DFT results

* IrRhIn2 in P4/mmm: TM electronic density of states near the Fermi level (within about 0.4 eV) 0.438 states/eV per atom, mixing energy relative to RhIn and IrIn in the Pm-3m structure -8.570 meV atom⁻¹
* Fe1 Ni1 O6 Sr2 in Fm-3m, #225, copper-for-iron substitution (Cu_Fe), 1 in every 4 substituted: DFT (r2SCAN) a 7.598 Å, ⟨d⟩ from the doped site to its 6 NNs 1.931 Å, change in average atomic volume 0.246 %
* C5 Mo4 W3 in P-6m2, #187: DFT (r2SCAN) average volume per atom 11.4 Å³ per atom
* LaCuSnTeSe2 in Cmcm: r²SCAN+rVV10 computed minimum direct energy gap 1.33 eV, bandgap calculated with spin–orbit coupling (SOC) 0.98 eV
* Ba3Sc2O5I2 in I4/mmm: r²SCAN+rVV10 shifted to the HSE06 gap ordinary refractive index at 589 nm 2.07, index of refraction along c at a wavelength of 589 nm 2.09
* Ba6 Cl1 F2 N3 in P-3m1, #164: r²SCAN+rVV10 energy above the convex hull 2 meV atom⁻¹, cohesive energy 4.47 eV per atom, calculated density 5.41 g/cm^3
* K4HgAs2 in R-3m: r²SCAN+rVV10 shear elastic modulus 8.2 GPa, Young modulus 21.4 GPa, Poisson's ratio 0.30, calculated density 3.23 g/cm^3, B 17.4 GPa, Ranganathan–Ostoja-Starzewski anisotropy index 1.3
* lutetium stannate in Fd-3m, #227, temp. 300 K: DFT (r2SCAN) lattice thermal conductivity 2.3 W/(m·K), isotope-pure lattice thermal conductivity (LTC) 2.3 W/(m·K), lattice thermal conductivity at a grain size of 100 nm 1.9 W/(m·K), lattice thermal diffusivity (D_lat) 0.90 mm²/s, isochoric heat capacity per unit volume 2.59 MJ/(m³ K), heat-capacity-weighted mean anharmonic linewidth relative to frequency (%) 5.3
* F5 O4 Rb1 W2 in P2/c, #13, (0 0 1) face: HSE06, as a correction to r²SCAN+rVV10 surface HSE06-calculated ionization energy (IE) 10.24 eV, depth of the HSE06 conduction band edge below the vacuum level at the most stable surface 5.78 eV
* Y2RhB6 in Pbam: DFT (r2SCAN) reflectance (λ = 450 nm) 44 %, reflectance (λ = 550 nm) 44 %, reflectance (λ = 633 nm) 44 %, reflectance (λ = 650 nm) 44 %
* Rb2LiEuBr6 in Fm-3m: hybrid DFT (HSE06) computed minimum direct energy gap 1.47 eV
* tungsten diselenide in C2/m, #12: r²SCAN+rVV10 reflectance (λ = 450 nm) 34 %, reflectance (λ = 550 nm) 32 %, reflectance (λ = 633 nm) 33 %, reflectance (λ = 650 nm) 32 %